Computed values

According to r2SCAN+rVV10, BaPdBi2 (Cmcm) has a CIE 1976 lightness of 73, an a* coordinate in CIELAB color space of 4, a b* of 4 and a metric chroma C*ab of 6.

According to DFT (r2SCAN), ZrTiSi4 (Amm2) has a CIE 1976 lightness of 77, an a* coordinate in CIELAB color space of -1, a b* of 1 and a metric chroma C*ab of 1.

According to DFT (r2SCAN), Rh8PdPt2 (C2/m) has a CIE 1976 lightness of 92, an a* coordinate in CIELAB color space of 0.00, a b* of 3 and a metric chroma C*ab of 3.

At the DFT (r2SCAN) level, SrCaPt (Pnma) shows a CIE 1976 lightness of 81, an a* coordinate in CIELAB color space of -6, a b* of 26 and a metric chroma C*ab of 27.

According to DFT (r2SCAN), Y2InGa2 (P4/mbm) has a CIE 1976 lightness of 76, an a* coordinate in CIELAB color space of 1, a b* of -5 and a metric chroma C*ab of 5.

At the DFT (r2SCAN) level, Y4C2O (Imma) shows a CIE 1976 lightness of 62, an a* coordinate in CIELAB color space of 2, a b* of 3 and a metric chroma C*ab of 4.

According to DFT (r2SCAN), Y4Rh2Ag (R-3m) has a CIE 1976 lightness of 73, an a* coordinate in CIELAB color space of 7, a b* of 7 and a metric chroma C*ab of 10.

At the DFT (r2SCAN) level, Pd5Pt2Al (Pbam) shows a CIE 1976 lightness of 86, an a* coordinate in CIELAB color space of 1, a b* of 4 and a metric chroma C*ab of 4.

According to DFT (r2SCAN), CaLaCuZn (F-43m) has a CIE 1976 lightness of 77, an a* coordinate in CIELAB color space of -5, a b* of 1 and a metric chroma C*ab of 5.

According to DFT (r2SCAN), Sc12Co6Bi (Im-3) has a CIE 1976 lightness of 78, an a* coordinate in CIELAB color space of 0.00, a b* of -1 and a metric chroma C*ab of 1.

At the DFT (r2SCAN) level, Au2HfIn (P4/mmm) shows a CIE 1976 lightness of 79, an a* coordinate in CIELAB color space of 2, a b* of 3 and a metric chroma C*ab of 4.

According to DFT (r2SCAN), MnIr3 (Pm-3m) has a CIE 1976 lightness of 85, an a* coordinate in CIELAB color space of 2, a b* of -2 and a metric chroma C*ab of 3.

At the DFT (r2SCAN) level, Sc2Cu6Al (P-3m1) shows a CIE 1976 lightness of 83, an a* coordinate in CIELAB color space of 3, a b* of 16 and a metric chroma C*ab of 16.

According to DFT (r2SCAN), Ti3Ni4Zn (R-3m) has a CIE 1976 lightness of 73, an a* coordinate in CIELAB color space of -2, a b* of -5 and a metric chroma C*ab of 6.

At the DFT (r2SCAN) level, Ca2Cu4AuGe3 (P-4m2) shows a CIE 1976 lightness of 82, an a* coordinate in CIELAB color space of 3, a b* of 12 and a metric chroma C*ab of 13.

At the DFT (r2SCAN) level, Ca2CuZn3Ge4 (P-4m2) shows a CIE 1976 lightness of 74, an a* coordinate in CIELAB color space of 6, a b* of -4 and a metric chroma C*ab of 8.